{"formula": "MgCN2", "sg": "P63/mmc", "xc": "PBEsol", "unit cell volume (Z = 2) [Å³]": 86.53}
{"formula": "rhombohedral In₂Ga₂AsSb₃", "sg": "R3m", "xc": "PBE", "cell volume (hexagonal axes) [Å³]": 760.0, "number of atoms in the cell": 24, "volume per atom [Å³]": 31.67}
{"formula": "cubic YHfPtPd", "sg": "F4̄3m", "xc": "vdW-DF2", "cell volume (Z = 4) [Å³]": 340.0}
{"formula": "rhombohedral K₂SrC₂O₆", "sg": "R3̄m", "xc": "LDA+U", "cell volume (hexagonal axes) [Å³]": 461.9, "number of atoms in the cell": 33}
{"formula": "tetragonal lutetium oxychloride (LuOCl)", "sg": "P4/nmm", "xc": "SCAN", "conventional cell volume [Å³]": 95.78, "number of atoms in the cell": 6, "volume per atom [Å³]": 15.96}
{"formula": "hexagonal Mn₆Ga₅", "sg": "P6₃/mmc", "xc": "r2SCAN", "unit cell volume (Z = 2) [Å³]": 324.5, "volume per atom [Å³]": 14.75}
{"formula": "trigonal FeScGaIrO₆", "sg": "P31m", "xc": "r2SCAN", "volume of the conventional unit cell (Z = 3) [Å³]": 327.9}
{"formula": "rhombohedral cadmium selenide (CdSe)", "sg": "R3m", "xc": "bond-order (force field)", "unit cell volume (hexagonal axes, 18 atoms) [Å³]": 497.0}